MGGAC gives selenium at the chlorine position (SeCl) (site 2 of 2) in hexagonal nickel(II) chloride (space group P6_3mc, No. 186) (1 in 16) a net spin magnetic moment per cell of 14.99 Bohr magnetons and a highest spin magnetic moment among all atomic sites of 1.639 Bohr magnetons.
DFT-HSE06 predicts that a neutral H interstitial in NaCaIrH6 (space group F-43m) (72-atom cell) (remark: doubtful) has a net spin magnetic moment per cell of 0.250 Bohr magnetons and a highest spin magnetic moment among all atomic sites of 0.026 Bohr magnetons.
DFT-r2SCAN gives a neutral indium monovacancy (VIn) in L21 InCu2Ce (32-atom cell) (remark: doubtful) a net spin magnetic moment per cell of 7.11 Bohr magnetons.
DFT-r2SCAN gives Zn substituting for Ga in Ag2GaBO4 (space group I-4) (1 in 5) a net spin magnetic moment per cell of 1 Bohr magnetons and a highest spin magnetic moment among all atomic sites of 0.074 Bohr magnetons.